DFT results

r2SCAN run on MgHg3SeTe3 (P3m1) finished: stiffness matrix element C44 = 10.89 GPa, Poisson's ratio (Hill) = 0.358, polycrystalline longitudinal sound velocity = 2.945 km/s, polycrystalline shear wave velocity = 1.385 km/s, Debye temperature from elastic constants = 143.8 K
r2SCAN run on triclinic Hf7CaO15 (P-1, no. 2) finished: electron m* at 8° relative to [01−1] = 3.2 m_e, me* (9° from a*) = 10 m_e, electron m* at 14° relative to [011] = 12 m_e